Computed values

## SrHfTe3 (Pnma)
r2SCAN+rVV10 results
states at the Fermi level: 0.026 per eV per atom

## LaRuGe (I4/mmm)
r2SCAN results
shear modulus: 39.1 GPa
Young's modulus: 98.3 GPa
Poisson ratio: 0.26
density: 7.71 g/cm³
hydrostatic bulk modulus: 61.3 GPa
universal anisotropy index: 2.6

## wolframite-type GaTaO<sub>4</sub> (P2/c), Ta<sub>Ga</sub>
HSE06 results
zero phonon line (hole capture at charge +1): 4.38 eV
relaxation energy (hole capture at charge +1): 0.82 eV
mean phonon energy (hole capture at charge +1): 85 meV
lower bound on the Huang Rhys factor (hole capture at charge +1): 9.7
classical barrier to nonradiative capture (hole capture at charge +1): 3.84 eV
emission peak if radiative (hole capture at charge +1): 3.56 eV

## Y4Te3Se2S2 (C2/m)
r2SCAN+SOC results
undoped conductivity over relaxation time (best conducting, 900 K): 0.0030 ×10¹⁸ per Ω m s
undoped conductivity over relaxation time (second, 900 K): 0.00034 ×10¹⁸ per Ω m s
undoped conductivity over relaxation time (third, 900 K): 0.00030 ×10¹⁸ per Ω m s

## Cd<sub>2</sub>HgMgTe<sub>4</sub> (Pmm2)
HSE06 results
lowest optical phonon at the zone centre (negative if imaginary): 27.22 cm⁻¹

## GaAl<sub>2</sub>BAs<sub>4</sub> (P3m1)
LDA results
formation energy: -0.14 eV per atom

## BiN<sub>2</sub>F<sub>5</sub> (Immm), same cell size and shape as SbN<sub>2</sub>F<sub>5</sub>
rVV10 results
remark: without LO-TO splitting
highest zone-center phonon: 2322 cm⁻¹

## 1T-TaSe<sub>2</sub>, ε_[11-20] = +0.8%, uniaxial
HSE06+D3(BJ) results
lowest optical phonon at the zone centre (negative if imaginary): 163.3 cm⁻¹

## AgZnInSe3 (Cm), F on Se's site, site 2a at 0.5 0 0.27
r2SCAN+rVV10 with HSE06 band edges results
remark: further charges may be stable
transition level above valence band (+1/-1): 0.85 eV
transition level below conduction band (+1/-1): 0.10 eV

## monoclinic La<sub>2</sub>SiO<sub>5</sub>
r2SCAN results
energy above hull: 66 meV/atom
cohesive energy: 6.88 eV/atom
density: 5.43 g/cm³

## non-crystalline Ge<sub>24</sub>Sb<sub>36</sub>Te<sub>26</sub>S<sub>14</sub> (at.%)
r2SCAN+rVV10 results
remark: a learned potential made the glass
mean Born charge (Ge): 1.75 e
mean Born charge (S): -2.56 e
mean Born charge (Sb): 1.29 e
mean Born charge (Te): -2.07 e

## non-crystalline SiO<sub>2</sub>–Al<sub>2</sub>O<sub>3</sub>–MgO (80.7 mol% SiO<sub>2</sub>, 13.6 mol% Al<sub>2</sub>O<sub>3</sub>, 5.7 mol% MgO)
r2SCAN with HSE06's shift results
remark: a learned potential made the glass
calculated Tauc gap: 6.628 eV
refractive index at 633 nm: 1.510

## RbCrUO6 (P21/c)
r2SCAN+U results
Neel temperature: 9.1 K
mean field temperature: 53 K
Curie Weiss temperature: 39 K

## AcRuO<sub>4</sub>Cl (C2/m)
r2SCAN results
energy above hull: 49 meV/atom
cohesive energy: 5.19 eV/atom
density: 4.92 g/cm³
formation energy with spin-orbit coupling: -1.977 eV/atom

## double perovskite Gd<sub>2</sub>ZnTiO<sub>6</sub>
r2SCAN results
electrons per atom (filled shells, Ti 3d): 2.0
band centre from the valence band top (filled shells, Ti 3d): -3.06 eV
electrons per atom (filled shells, O 2p): 5.0
band centre from the valence band top (filled shells, O 2p): -2.14 eV

## YRu<sub>2</sub>P<sub>2</sub> (I4/mmm)
r2SCAN results
highest mode slope: 6.2 cm-1/GPa
highest mode Gruneisen parameter: 2.48
least Gruneisen parameter of modes from 50 cm-1: 1.0
bulk modulus: 166 GPa

## Zr<sub>4</sub>Co<sub>7</sub>Ge<sub>6</sub> (Im-3m)
r2SCAN results
remark: metallic, and in good metals electrons carry most of the heat
bulk over shear modulus: 1.54
longitudinal sound speed: 6.06 km/s
transverse sound speed: 3.57 km/s
mean sound speed: 3.96 km/s
Debye temperature: 486 K
minimum lattice thermal conductivity: 1.3 W/(m K)

## Bi<sub>2</sub>Mg<sub>4</sub>O<sub>9</sub> (P-3c1)
r2SCAN results
shear modulus: 77 GPa
Young's modulus: 195 GPa

## Ba<sub>3</sub>FeO<sub>4</sub> (R-3c)
r2SCAN+U results
nearest neighbours (Fe–O): 1.87 Å
nearest neighbours (Ba–O): 2.73 Å

## WSeS (P-6m2), Se<sub>W</sub>, Wyckoff position 1d (1/3, 2/3, 0.5)
r2SCAN+rVV10 with HSE06 band edges results
unpaired electrons (charge +1): 1
unpaired electrons (charge 0): 0.00
unpaired electrons (charge -1): 1

## Fm-3m KCl(100) on Pnma NdBO3(101)
r2SCAN+rVV10 results
work of separation: 0.552 J/m²
shortest distance across: 2.57 Å
interface dipole: -0.483 eV

## La0.5Bi0.5Ga0.25In0.75O3/Ba0.5Pb0.5Zr0.75Ti0.25O3 on La0.5Bi0.5Ga0.25In0.75O3(001)
a dielectric-dependent hybrid+SOC results
hole barrier from the first layer into the second: 0.113 eV
calculated first layer's gap: 3.896 eV
calculated second layer's gap: 3.561 eV

## Rb<sub>3</sub>DyTm<sub>2</sub>O<sub>6</sub> (C2/m)
r2SCAN shifted to the HSE06 gap results
refractive index at 589 nm (perpendicular to the ab plane): 1.81
refractive index at 589 nm (along b): 1.87
refractive index at 589 nm (along a): 1.87

## SrCa(CO3)2 (Pmc21), (010) surface
r2SCAN results
surface ionization energy: 5.94 eV